DFT results

Q: What does r2SCAN give for CuHg2TlTe4 in Cm?
A: The average nearest-neighbor distance at the 4-coordinate Tl site is 2.916 angstrom.